Calculated properties

Calculations on Y3PtZn3Ge2 (P-62m) with r²SCAN yield an energy above hull of 0.0 meV/atom, a cohesive energy of 4.25 eV/atom, a states at Fermi level of 0.37 per eV per atom, an unenhanced Sommerfeld coefficient of 7.83 mJ/(mol K²), a density of 7.55 g/cm³ and a formation energy with spin-orbit coupling of -0.890 eV/atom.
With r²SCAN, we obtain for PdPt4Au4 (I4/mmm) an energy above hull of 68 meV/atom, a cohesive energy of 4.48 eV/atom, a states at Fermi level of 0.81 per eV per atom, an unenhanced Sommerfeld coefficient of 17.19 mJ/(mol K²), a density of 19.1 g/cm³ and a formation energy with spin-orbit coupling of 0.011 eV/atom.
Calculations on La4GaSe3 (Pm-3m) with r²SCAN+rVV10 yield an energy above hull of 0.0 meV/atom, a cohesive energy of 5.41 eV/atom, a states at Fermi level of 0.29 per eV per atom, an unenhanced Sommerfeld coefficient of 5.36 mJ/(mol K²) and a density of 6.23 g/cm³.
With r²SCAN, we obtain for MgRuIrSi (F-43m) an energy above hull of 21 meV/atom, a cohesive energy of 5.51 eV/atom, a states at Fermi level of 0.30 per eV per atom, an unenhanced Sommerfeld coefficient of 2.80 mJ/(mol K²), a density of 10.87 g/cm³ and a formation energy with spin-orbit coupling of -0.543 eV/atom.
With r²SCAN, we obtain for ordered Sr0.875Ca0.125 (P-6m2) an energy above hull of 0.0 meV/atom, a cohesive energy of 1.86 eV/atom, a states at Fermi level of 0.48 per eV per atom, an unenhanced Sommerfeld coefficient of 1.14 mJ/(mol K²) and a density of 2.48 g/cm³.
Calculations on YMgPd4Zn2 (R-3m) with r²SCAN yield an energy above hull of 63 meV/atom, a cohesive energy of 3.83 eV/atom, a states at Fermi level of 0.42 per eV per atom, an unenhanced Sommerfeld coefficient of 7.92 mJ/(mol K²) and a density of 8.49 g/cm³.
Calculations on Ca2Cu5Si3 (Ibam) with r²SCAN yield an energy above hull of 45 meV/atom, a cohesive energy of 4.08 eV/atom, a states at Fermi level of 0.36 per eV per atom, an unenhanced Sommerfeld coefficient of 8.5 mJ/(mol K²) and a density of 5.00 g/cm³.
Calculations on Mg2Pd3Ga2 (C2/m) with r²SCAN yield an energy above hull of 21 meV/atom, a cohesive energy of 3.70 eV/atom, a states at Fermi level of 0.27 per eV per atom, an unenhanced Sommerfeld coefficient of 4.41 mJ/(mol K²) and a density of 7.34 g/cm³.
With r²SCAN, we obtain for Zr3Fe2Ge4 (C2/m) an energy above hull of 70 meV/atom, a cohesive energy of 5.21 eV/atom, a states at Fermi level of 0.37 per eV per atom, an unenhanced Sommerfeld coefficient of 7.83 mJ/(mol K²) and a density of 7.42 g/cm³.
Calculations on ZrCoIn (Pmma) with r²SCAN yield an energy above hull of 50 meV/atom, a cohesive energy of 4.59 eV/atom, a states at Fermi level of 0.53 per eV per atom, an unenhanced Sommerfeld coefficient of 3.75 mJ/(mol K²) and a density of 8.20 g/cm³.
With r²SCAN, we obtain for HfTi2Ni9 (P4/mmm) an energy above hull of 27 meV/atom, a cohesive energy of 5.25 eV/atom, a states at Fermi level of 0.16 per eV per atom, an unenhanced Sommerfeld coefficient of 4.7 mJ/(mol K²), a density of 9.41 g/cm³ and a formation energy with spin-orbit coupling of -0.452 eV/atom.
With r²SCAN+U+rVV10, we obtain for NiFeBr6 (C2/m) an energy above hull of 125 meV/atom, a states at Fermi level of 0.72 per eV per atom, an unenhanced Sommerfeld coefficient of 13.60 mJ/(mol K²) and a density of 4.57 g/cm³.
With r²SCAN, we obtain for LaRhIrP2 (P4/nmm) an energy above hull of 0.0 meV/atom, a cohesive energy of 5.87 eV/atom, a states at Fermi level of 0.49 per eV per atom, an unenhanced Sommerfeld coefficient of 5.80 mJ/(mol K²), a density of 9.65 g/cm³ and a formation energy with spin-orbit coupling of -1.208 eV/atom.
Calculations on VRh6Zn (P4/mmm) with r²SCAN yield an energy above hull of 28 meV/atom, a cohesive energy of 5.15 eV/atom, a states at Fermi level of 1.06 per eV per atom, an unenhanced Sommerfeld coefficient of 20.00 mJ/(mol K²) and a density of 11.24 g/cm³.
With r²SCAN, we obtain for La3Ni7Cu2 (R-3m) an energy above hull of 2 meV/atom, a cohesive energy of 4.60 eV/atom, a states at Fermi level of 0.61 per eV per atom, an unenhanced Sommerfeld coefficient of 17.2 mJ/(mol K²) and a density of 8.62 g/cm³.
With r²SCAN, we obtain for MoZnAl2 (I-4m2) an energy above hull of 0.0 meV/atom, a cohesive energy of 3.87 eV/atom, a states at Fermi level of 0.06 per eV per atom, an unenhanced Sommerfeld coefficient of 0.52 mJ/(mol K²) and a density of 6.17 g/cm³.
Calculations on NiPt3 (R-3m) with r²SCAN yield an energy above hull of 3 meV/atom, a cohesive energy of 5.52 eV/atom, a states at Fermi level of 0.77 per eV per atom, an unenhanced Sommerfeld coefficient of 7.28 mJ/(mol K²), a density of 18.54 g/cm³ and a formation energy with spin-orbit coupling of -0.086 eV/atom.
With r²SCAN, we obtain for Mg2PtCu (P4/mmm) an energy above hull of 62 meV/atom, a cohesive energy of 3.75 eV/atom, a states at Fermi level of 0.33 per eV per atom, an unenhanced Sommerfeld coefficient of 3.16 mJ/(mol K²), a density of 8.31 g/cm³ and a formation energy with spin-orbit coupling of -0.476 eV/atom.
Calculations on CoSi64 (P-43m) with r²SCAN yield an energy above hull of 43 meV/atom, a cohesive energy of 4.64 eV/atom, a states at Fermi level of 0.04 per eV per atom, an unenhanced Sommerfeld coefficient of 5.8 mJ/(mol K²) and a density of 2.39 g/cm³.
Calculations on Y2ZrZn (P4/mmm) with r²SCAN yield an energy above hull of 88 meV/atom, a cohesive energy of 3.97 eV/atom, a states at Fermi level of 0.70 per eV per atom, an unenhanced Sommerfeld coefficient of 6.64 mJ/(mol K²) and a density of 5.49 g/cm³.
With r²SCAN, we obtain for PrFe2Si2 (I4/mmm) an energy above hull of 9 meV/atom, a states at Fermi level of 0.30 per eV per atom, an unenhanced Sommerfeld coefficient of 3.55 mJ/(mol K²), a density of 6.12 g/cm³ and a net moment without 4f moments of 5.11 μB per formula unit.
With r²SCAN+U, we obtain for Ca2NiPtO6 (C2/m) an energy above hull of 91 meV/atom, a states at Fermi level of 0.44 per eV per atom, an unenhanced Sommerfeld coefficient of 10.4 mJ/(mol K²), a density of 6.24 g/cm³ and a formation energy with spin-orbit coupling of -1.817 eV/atom.
Calculations on La3Cu9Ga2 (Immm) with r²SCAN yield an energy above hull of 70 meV/atom, a cohesive energy of 3.97 eV/atom, a states at Fermi level of 0.51 per eV per atom, an unenhanced Sommerfeld coefficient of 16.9 mJ/(mol K²) and a density of 7.71 g/cm³.
Calculations on MgSn (Pmmn) with r²SCAN yield an energy above hull of 125 meV/atom, a cohesive energy of 2.56 eV/atom, a states at Fermi level of 0.31 per eV per atom, an unenhanced Sommerfeld coefficient of 1.48 mJ/(mol K²), a density of 4.91 g/cm³ and a formation energy with spin-orbit coupling of -0.070 eV/atom.
Calculations on La2YSc (Pmmm) with r²SCAN yield an energy above hull of 64 meV/atom, a cohesive energy of 3.94 eV/atom, a states at Fermi level of 0.99 per eV per atom, an unenhanced Sommerfeld coefficient of 9.36 mJ/(mol K²) and a density of 5.19 g/cm³.
With r²SCAN, we obtain for VGe (P213) an energy above hull of 75 meV/atom, a cohesive energy of 4.54 eV/atom, a states at Fermi level of 0.46 per eV per atom, an unenhanced Sommerfeld coefficient of 2.16 mJ/(mol K²) and a density of 7.23 g/cm³.
Calculations on MgFeGe2 (Cmcm) with r²SCAN yield an energy above hull of 155 meV/atom, a cohesive energy of 3.54 eV/atom, a states at Fermi level of 0.31 per eV per atom, an unenhanced Sommerfeld coefficient of 2.96 mJ/(mol K²) and a density of 6.00 g/cm³.
With r²SCAN, we obtain for RaMgPb (P4/nmm) an energy above hull of 0.0 meV/atom, a cohesive energy of 2.55 eV/atom, a states at Fermi level of 0.08 per eV per atom, an unenhanced Sommerfeld coefficient of 0.60 mJ/(mol K²), a density of 7.00 g/cm³ and a formation energy with spin-orbit coupling of -0.576 eV/atom.
Calculations on Zr2Nb4Ge3C3 (C2/c) with r²SCAN yield an energy above hull of 37 meV/atom, a cohesive energy of 6.66 eV/atom, a states at Fermi level of 0.48 per eV per atom, an unenhanced Sommerfeld coefficient of 13.6 mJ/(mol K²) and a density of 7.46 g/cm³.
With r²SCAN, we obtain for MnP-type WP (Pnma) an energy above hull of 34 meV/atom, a cohesive energy of 6.07 eV/atom, a states at Fermi level of 0.37 per eV per atom, an unenhanced Sommerfeld coefficient of 1.74 mJ/(mol K²), a density of 12.27 g/cm³ and a formation energy with spin-orbit coupling of -0.370 eV/atom. In experiments on it, the density is 12.06 g/cm³ (MnP type, direct density measurement).
Calculations on Sr6Ag2Ga (Fmmm) with r²SCAN yield an energy above hull of 27 meV/atom, a cohesive energy of 2.37 eV/atom, a states at Fermi level of 0.68 per eV per atom, an unenhanced Sommerfeld coefficient of 14.40 mJ/(mol K²) and a density of 3.97 g/cm³.
With r²SCAN, we obtain for TaCuZn2 (P4/mmm) an energy above hull of 51 meV/atom, a cohesive energy of 3.78 eV/atom, a states at Fermi level of 0.34 per eV per atom, an unenhanced Sommerfeld coefficient of 3.24 mJ/(mol K²), a density of 11.05 g/cm³ and a formation energy with spin-orbit coupling of -0.079 eV/atom.